Simulation summary

PET-OMAD-S (machine-learned potential) predicts that CaCd3F8 in Pm-3m has a unit cell volume of 157.4 Å³ and a number of atoms in the cell of 12.
r²SCAN predicts that orthorhombic CdZn2Te3 in #36 has a unit cell volume of 737.3 Å³ and a number of formula units Z of 4.
SevenNet-l3i5+D3(BJ) (machine-learned potential) predicts that 3R-WS2 has a unit cell volume (hexagonal axes) of 155.9 Å³ and a number of formula units Z of 3.
MACE-MPA-0 (machine-learned potential) predicts that rhombohedral Li3MoO3H3 in #146 (remark: doubtful: it relaxed to a cell whose proportions differ from the given one's by over 8%) has a unit cell volume (hexagonal axes) of 337.4 Å³, a number of formula units Z of 3 and a volume per atom of 11.25 Å³.
r2SCAN+U gives trigonal Li5Co2F12 in #149 a unit cell volume of 176.9 Å³, a number of atoms in the cell of 19 and a volume per atom of 9.310 Å³.
SCAN gives tetragonal NbRu in #129 a unit cell volume of 63.96 Å³ and a number of atoms in the cell of 4.
PET-MAD-S 1.6 (machine-learned potential) gives tetragonal Pb4As in #139 a unit cell volume of 295.9 Å³ and a number of atoms in the cell of 10.
SevenNet-0 (machine-learned potential) predicts that tetragonal ordered Hf0.25Zr0.25Ti0.5O2 in #82 has a unit cell volume of 261.2 Å³ and a number of atoms in the cell of 24.
r2SCAN+rVV10 predicts that hexagonal Rh2GeTe2 in #194 has a unit cell volume of 206.2 Å³, a number of formula units Z of 2 and a volume per atom of 20.62 Å³.
PBEsol gives orthorhombic Ta3V2Cr4 in #74 a unit cell volume (Z = 4) of 497.5 Å³.
r2SCAN+rVV10 gives triclinic ZnFeAl2Te6 in #1 a unit cell volume (Z = 8) of 2202 Å³.
rVV10 predicts that monoclinic Sn3S5Se in #8 has a unit cell volume of 435.7 Å³ and a number of atoms in the cell of 18.
r²SCAN gives rhombohedral Ir3RuTe8 in #148 a unit cell volume (hexagonal axes, Z = 3) of 817.7 Å³.
MACE-MPA-0 (machine-learned potential) gives tetragonal LaMnAl2 in #123 a unit cell volume (4 atoms) of 76.69 Å³.
PBE predicts that rhombohedral Li3PtSi in #160 has a unit cell volume (hexagonal axes) of 208.4 Å³ and a number of atoms in the cell of 15.
PBEsol predicts that tetragonal KCuC2 in #123 has a unit cell volume of 87.65 Å³ and a number of atoms in the cell of 4.